DFT results

Sc2SeP [R-3m]; HSE; unit cell volume (hexagonal axes, Z = 3) 233.1 Å³
RuRhNi2Cu8 intermetallic [I4/mmm]; GGA-PBEsol; unit cell volume 277.9 Å³; number of atoms in the cell 24
PdCu intermetallic [R-3m]; r²SCAN; unit cell volume (hexagonal axes, 6 atoms) 80.20 Å³
potassium lead ruthenium oxide (KPb14RuO16) [P4mm]; r²SCAN+rVV10; unit cell volume 633.0 Å³; number of atoms in the cell 32
manganese aluminum germanide (Mn2Al2Ge) [P-3m1]; GGA-PBEsol; unit cell volume (Z = 1) 71.93 Å³
LiSi2P3 [Imm2]; r²SCAN; unit cell volume (Z = 2) 227.8 Å³; volume per atom 18.98 Å³
MnPd12Sb3 [P4/mmm]; r²SCAN; unit cell volume 254.6 Å³; number of formula units Z 1
gold aluminum telluride (AuAlTe2) [P3m1]; GGA-PBEsol; unit cell volume 120.9 Å³; number of formula units Z 1